[r²SCAN+rVV10] TlTmS₂ [R3̄m, No. 166]: constant-volume specific heat capacity at 298 K = 0.216 J/(g K)
[r²SCAN+rVV10] stibnite Sb₂S₃ [Pnma, No. 62]: constant-volume specific heat capacity at 298 K = 0.343 J/(g K)
[r²SCAN+rVV10] GeSeS [P2₁/c, No. 14]: constant-volume specific heat capacity at 298 K = 0.369 J/(g K)
[r²SCAN+rVV10] defect chalcopyrite ZnIn₂Se₄: constant-volume specific heat capacity at 298 K = 0.273 J/(g K)
[r2SCAN] K2BeF4 [Pnma]: constant-volume specific heat capacity at 298 K = 0.870 J/(g K)
[r2SCAN] Ga₃SiCN₃ [Pm, No. 6]: constant-volume specific heat capacity at 298 K = 0.449 J/(g K)
[r²SCAN+rVV10] CsMgSb [P4/nmm]: constant-volume specific heat capacity at 298 K = 0.259 J/(g K)